Within GGA-PBEsol, monoclinic Sc$_6$In$_2$GaS$_3$ (space group C2/m) is found to have a longitudinal wave velocity of the polycrystalline aggregate of 5.602 km s⁻¹, an isotropic aggregate V$_S$ of 3.169 km s⁻¹ and a θ$_D$ from the mean sound velocity of 388.6 K.

Within PET-OMat-S (machine-learned potential), Zr6CuSn (space group Pm-3) is found to have a longitudinal wave velocity of the polycrystalline aggregate of 4.803 km s⁻¹, an isotropic aggregate V$_S$ of 2.604 km s⁻¹ and a θ$_D$ from the mean sound velocity of 312.1 K.

Within GGA-PBEsol, tetragonal Fe$_3$Ir (space group P4/mmm) is found to have a longitudinal wave velocity of the polycrystalline aggregate of 5.445 km s⁻¹, an isotropic aggregate V$_S$ of 2.889 km s⁻¹ and a θ$_D$ from the mean sound velocity of 416.9 K.

cubic TiPtPb (space group F-43m) was studied in PET-OMat-S+D3(BJ) (machine-learned potential), where its longitudinal wave velocity of the polycrystalline aggregate equals 3.962 km s⁻¹, its isotropic aggregate V$_S$ equals 1.791 km s⁻¹ and its θ$_D$ from the mean sound velocity equals 219.7 K.

Within SevenNet-0 (machine-learned potential), cubic MgZrAuAg (space group F-43m) is found to have a longitudinal wave velocity of the polycrystalline aggregate of 3.779 km s⁻¹, an isotropic aggregate V$_S$ of 1.448 km s⁻¹ and a θ$_D$ from the mean sound velocity of 182.8 K.

Within GGA-PBEsol, Ga2AlInAsSb3 (space group Pm) is found to have a longitudinal wave velocity of the polycrystalline aggregate of 4.108 km s⁻¹, an isotropic aggregate V$_S$ of 2.279 km s⁻¹ and a θ$_D$ from the mean sound velocity of 247.1 K.

Within GGA-PBEsol, trigonal ZrTi$_5$O$_3$ (space group P31m) is found to have a longitudinal wave velocity of the polycrystalline aggregate of 7.679 km s⁻¹, an isotropic aggregate V$_S$ of 4.312 km s⁻¹ and a θ$_D$ from the mean sound velocity of 614.4 K.

LiHfRhSi (space group F-43m) was studied in PET-OMAD-S (machine-learned potential), where its longitudinal wave velocity of the polycrystalline aggregate equals 5.053 km s⁻¹, its isotropic aggregate V$_S$ equals 2.592 km s⁻¹ and its θ$_D$ from the mean sound velocity equals 356.5 K.

Within SevenNet-l3i5 (machine-learned potential), cubic HfWMn$_4$ (space group F-43m) is found to have a longitudinal wave velocity of the polycrystalline aggregate of 4.749 km s⁻¹, an isotropic aggregate V$_S$ of 1.620 km s⁻¹ and a θ$_D$ from the mean sound velocity of 230.8 K.

Within PET-OMat-S (machine-learned potential), cubic ZrNi$_4$Au (space group F-43m) is found to have a longitudinal wave velocity of the polycrystalline aggregate of 5.239 km s⁻¹, an isotropic aggregate V$_S$ of 2.834 km s⁻¹ and a θ$_D$ from the mean sound velocity of 397.9 K.

Al3AsP2 (space group Cc) was studied in GFN1-xTB (tight binding), where its longitudinal wave velocity of the polycrystalline aggregate equals 6.437 km s⁻¹, its isotropic aggregate V$_S$ equals 3.544 km s⁻¹ and its θ$_D$ from the mean sound velocity equals 423.5 K.

FeVAs2 (space group Pmc21) was studied in r2SCAN meta-GGA, where its longitudinal wave velocity of the polycrystalline aggregate equals 5.721 km s⁻¹, its isotropic aggregate V$_S$ equals 3.449 km s⁻¹ and its θ$_D$ from the mean sound velocity equals 462.1 K.

orthorhombic lanthanum cobaltate (space group Imma) was studied in GGA-PBEsol, where its longitudinal wave velocity of the polycrystalline aggregate equals 5.652 km s⁻¹, its isotropic aggregate V$_S$ equals 2.873 km s⁻¹ and its θ$_D$ from the mean sound velocity equals 433.6 K. Measurements on LaCoO3 (R-3c) find a Debye temperature of 480 K.

orthorhombic RhNiCuAl$_3$ (space group Amm2) was studied in GGA-PBEsol, where its longitudinal wave velocity of the polycrystalline aggregate equals 5.913 km s⁻¹, its isotropic aggregate V$_S$ equals 2.966 km s⁻¹ and its θ$_D$ from the mean sound velocity equals 421.1 K.

Within GGA-PBEsol, tetragonal Ca$_4$Cu$_4$SbAs$_3$ (space group I4mm) is found to have a longitudinal wave velocity of the polycrystalline aggregate of 4.716 km s⁻¹, an isotropic aggregate V$_S$ of 2.727 km s⁻¹ and a θ$_D$ from the mean sound velocity of 333.6 K.

Within HSE06 hybrid DFT, changchengite (IrBiS) is found to have a longitudinal wave velocity of the polycrystalline aggregate of 4.607 km s⁻¹, an isotropic aggregate V$_S$ of 2.676 km s⁻¹ and a θ$_D$ from the mean sound velocity of 329.3 K.

monoclinic PbMg$_4$Te$_2$SSe$_2$ (space group Cm) was studied in GGA-PBEsol, where its longitudinal wave velocity of the polycrystalline aggregate equals 4.295 km s⁻¹, its isotropic aggregate V$_S$ equals 2.462 km s⁻¹ and its θ$_D$ from the mean sound velocity equals 284.4 K.

Within SevenNet-l3i5 (machine-learned potential), cubic La$_3$ScO (space group Pm-3m) is found to have a longitudinal wave velocity of the polycrystalline aggregate of 3.811 km s⁻¹, an isotropic aggregate V$_S$ of 1.789 km s⁻¹ and a θ$_D$ from the mean sound velocity of 201.2 K.